DFT results

* intermetallic YMgTl (P-62m): HSE06 + SOC undoped Seebeck coefficient (300 K) -26 μV/K, undoped Seebeck coefficient (600 K) -35 μV/K, undoped Seebeck coefficient (900 K) -31 μV/K
* magnesium rhodium platinum silicide Mg2RhPt3Si4 (P-4m2): r²SCAN colour CIELAB (L*) 78, colour CIELAB (a*) 2, colour CIELAB (b*) -1, colour CIELAB (C*) 3
* intermetallic CuAg3Zn4 (P4/mmm): r²SCAN elastic constant (C11) 141 GPa, elastic constant (C12) 92.7 GPa, elastic constant (C13) 109 GPa, elastic constant (C33) 115 GPa, elastic constant (C44) 68.2 GPa, elastic constant (C66) 52.0 GPa
* strontium yttrium selenide SrY4Se5 (C2/m): r²SCAN+rVV10 nearest neighbours (Y–Se) 2.80 Å, nearest neighbours (Sr–Se) 2.98 Å
* nickel chromium sulfide NiCr5S8 (P2/m), T/K = 300: r²SCAN frequency below which heat is carried in 100 nm grains (50%) 88 cm-1, frequency below which heat is carried in 100 nm grains (90%) 186 cm-1
* titanium tin oxide TiSn4O10 (P-1): HSE calculated least direct gap 3.70 eV, calculated band gap with spin-orbit coupling 3.71 eV
* radium uranium selenide Ra3USe7 (Imm2): r²SCAN+rVV10 shifted to the HSE06 gap calculated onset above band gap 0.18 eV, onset of direct absorption at 10 per μm 3.06 eV, direct absorption at 589 nm 3.0 per μm, efficiency of an ideal solar cell 0.5 μm thick by direct absorption 18.5 %
* C15H15BF4N2 (P21): r²SCAN+rVV10 energy above hull 155 meV/atom, cohesive energy 5.07 eV/atom, density 1.57 g/cm³
* Th2CoGe2 (C2/m): r²SCAN density 9.88 g/cm³, energy above competing phases 43 meV/atom, cohesive energy 5.56 eV/atom, states at Fermi level 0.45 per eV per atom
* CaMgAgGe2 (I-4m2): r²SCAN unscreened plasma energy of free electrons 4.47 eV, least unscreened plasma energy over polarisations 3.98 eV, lowest plasmon 13.96 eV, sunlight absorbed by an opaque piece 52 %, daylight through a 10 nm film 29 %, width of hyperbolic range 0.23 eV
* monoclinic CoSb2 (P21/c): r²SCAN + SOC (remark: The undoped crystal's own electrons and holes change the coefficient by 10 μV/K or more up to 10²⁰ per cm³ at 300 K, up to 10²⁰ at 600 K and up to 10²¹ at 900 K, and the second set's often at heavier doping and lower temperature too. Those values, of which some even have their sign reversed, hang on the overlap, and on giving electrons and holes the same relaxation time. HSE06 gives these bands no gap) undoped Seebeck coefficient (300 K) 2 μV/K, undoped Seebeck coefficient (600 K) -1 μV/K, undoped Seebeck coefficient (900 K) -8 μV/K
* tricadmium silicate (P4/nmm), (1 0 0) surface, terminated by half a plane of Cd over O: r²SCAN surface energy 1.06 J/m2
* Ga5N2P3 (Imm2): PET-OMAD-S (machine-learned potential) elastic Debye temperature 452.5 K
* ZnTeO4 (P2/c), (010) in-plane biaxial strain of +3.6%, no out-of-plane cell relaxation: GGA-PBEsol lowest optical phonon at the zone centre (negative if imaginary) 85.70 cm⁻¹
* LaCuPO (P4/nmm): r²SCAN elastic constant (C11) 194 GPa, elastic constant (C12) 48.0 GPa, elastic constant (C13) 65.0 GPa, elastic constant (C33) 107 GPa, elastic constant (C44) 48.7 GPa, elastic constant (C66) 52.1 GPa
* barium iridium boride BaIr4B4 (P42/n): r²SCAN density 13.03 g/cm³, energy above competing phases 39 meV/atom, cohesive energy 6.59 eV/atom, states at Fermi level 0.48 per eV per atom
* sodium indium antimonide NaInSb2 (P-421m), temperature: 600, bands: hse06, carriers: holes, doping: 19: AMSET without the carriers' screening of phonons (r²SCAN's bands fitted to HSE06's, with spin-orbit coupling) Seebeck coefficient with 10¹⁹ holes per cm³ at 600 K by AMSET 308 μV/K, peak power factor with holes at 600 K by AMSET 20.0 μW/(cm K²), peak power factor with holes at 600 K by AMSET along the best axis 21.6 μW/(cm K²), ratio of the best axis's peak power factor with holes at 600 K by AMSET to the worst axis's at that doping 1.3, peak figure of merit with holes at 600 K for an assumed lattice 0.83
* MoPd6Ag (P4/mmm): r²SCAN colour CIELAB (L*) 86, colour CIELAB (a*) 1, colour CIELAB (b*) 1, colour CIELAB (C*) 1
* rubidium protactinium vanadium oxide RbPaVO5 (C2/c): r²SCAN effective density of valence states at 300 K 4.3e+20 per cm³, distance to the next valence band of its spin 0.00 eV, distance to the valence top of the other spin 2.91 eV
* magnesium lanthanum mercury phosphide Mg2LaHgP3 (P63/mmc): GGA-PBEsol lowest optical phonon at the zone centre (negative if imaginary) 10.82 cm⁻¹
* Sm2Co(SO4)2(TeO3)2 (P-1): r²SCAN+U isochoric specific heat at 298 K 0.411 J/(g K)
* tantalum niobium telluride Ta4NbTe4 (I4/m): LDA (remark: doubtful: it includes the strain energy of another functional's geometry) formation energy -0.21 eV/atom
* cobalt silicide Co4Si7 (R-3m), double counting: fixed, bands: r2scan, kelvin: 600: r²SCAN+DMFT at 600 K with a fixed double counting magnetic ions' share of the states at the poorer edge of the gap by DMFT, taken as 0 if there is no gap or a wide band sets it 0.00 %
* Fe2MnSi (Fm-3m): r²SCAN formation energy -0.18 eV/atom